Computed values

C10H8CdCl4N2 [P21/c] | r²SCAN+rVV10 | ⟨V_Bader⟩(N) 13.5 Å3 | ⟨V_Bader⟩(H) 5.8 Å3 | ⟨V_Bader⟩(Cd) 15.5 Å3 | ⟨V_Bader⟩(C) 10.1 Å3 | ⟨V_Bader⟩(Cl) 30.0 Å3
Cs2IrFCl5 [I4mm], neutral vacant Cl site (VCl) (site 2 of 2), relative to the pure elements, supercell of 36 atoms | vdW-DF-cx (remark: doubtful: it includes the strain energy of another functional's geometry) | defect formation enthalpy ΔHf 2.36 eV
Cd(HF)(AsF6)2 [P21/c] | DFT-r2SCAN | energy above hull (E_hull) 0.0 meV/atom | E_coh per atom 3.47 eV per atom | calculated density 3.76 g/cm³
CaYAgSe3 [P21/m] | r²SCAN+rVV10 | effective mass of electrons 0.43 mₑ